Simulation summary

- HfCuCsS₃ (space group P2₁/m, No. 11): r²SCAN (remark: the crystal is unstable) energy to give off solid S 1.54 eV per S atom